Compound; Space group; Method; Cell volume V [Å³]; Number of atoms in the cell
Hf2Ta2C3; C2/m; GGA-PBEsol; 182.5; 14
CdHgZnS3; P3m1; r2SCAN meta-GGA; 283.4; 12